1. Ti3NbN (space group Pm-3m): r²SCAN reflectance (450 nm) 56 %, reflectance (550 nm) 55 %, reflectance (633 nm) 54 %, reflectance (650 nm) 55 %
2. Sc5Mg4Ti (space group P4/mmm): r²SCAN reflectance (450 nm) 53 %, reflectance (550 nm) 54 %, reflectance (633 nm) 58 %, reflectance (650 nm) 58 %
3. Ca2Cu2Zn15 (space group R-3m): r²SCAN reflectance (450 nm) 67 %, reflectance (550 nm) 64 %, reflectance (633 nm) 68 %, reflectance (650 nm) 69 %
4. ScTi3N4 (space group Cmmm): r²SCAN reflectance (450 nm) 13 %, reflectance (550 nm) 42 %, reflectance (633 nm) 74 %, reflectance (650 nm) 78 %
5. MgAg6Zn12 (space group R-3m): r²SCAN reflectance (450 nm) 76 %, reflectance (550 nm) 71 %, reflectance (633 nm) 70 %, reflectance (650 nm) 70 %
6. YCu3Pd4O12 (space group Im-3): r2SCAN+U reflectance (450 nm) 41 %, reflectance (550 nm) 40 %, reflectance (633 nm) 37 %, reflectance (650 nm) 37 %
7. TiPd9Al2 (space group P4/mmm): r²SCAN reflectance (450 nm) 60 %, reflectance (550 nm) 67 %, reflectance (633 nm) 65 %, reflectance (650 nm) 64 %
8. Nb4ZnGa (space group P4/mcc): r²SCAN reflectance (450 nm) 55 %, reflectance (550 nm) 56 %, reflectance (633 nm) 58 %, reflectance (650 nm) 58 %